Compound  Symmetry  Method  Remark  Result
HgZn2Se3  Imm2  Stillinger-Weber (force field)  -  volume of the unit cell (12 atoms) 293.4 Å³; volume per atom 24.45 Å³
Cr1 F3 Na1  Cmcm  PET-OMat-S (machine-learned potential)  -  unit-cell volume (Z = 4) 256.6 Å³; volume per atom 12.83 Å³
Ba1 O3 Zr1  P6₃/mmc  PBEsol  -  unit-cell volume 455.3 Å³; number of atoms in the cell 30; volume per atom 15.18 Å³
Fe1 Mn2 Si1  Fm3̄m  r2SCAN  not the ground state; doubtful  unit cell volume 193.1 Å³; number of atoms in the cell 16
Ga4 Lu3 Ni2  P6̄  r2SCAN  -  unit-cell volume (9 atoms) 156.3 Å³
Cu12 Fe17 O40 Os1  C2/m  r2SCAN  -  unit cell volume (Z = 2) 1477 Å³
ordered Mg₀.₂₅Zn₀.₇₅O  I4̄2m  SevenNet-l3i5 (machine-learned potential)  -  unit cell volume (16 atoms) 197.7 Å³
As2 Cr2 Sr1  I4/mmm  r2SCAN  -  unit cell volume (Z = 2) 208.9 Å³; volume per atom 20.89 Å³
Nb1 S1 Te1  R3m  PBE+D3(BJ)  -  volume of the conventional unit cell (hexagonal axes, 9 atoms) 195.2 Å³
Al1 Ni1 Rh1  P3m1  HSE06  doubtful  unit-cell volume 79.90 Å³; number of formula units Z 2
Ag1 Zn2 Zr3  P4mm  PBEsol  -  volume of the conventional unit cell 110.8 Å³; number of formula units Z 1
Sn1 Zr2  P4/nmm  r2SCAN  -  volume of the unit cell 138.0 Å³; number of atoms in the cell 6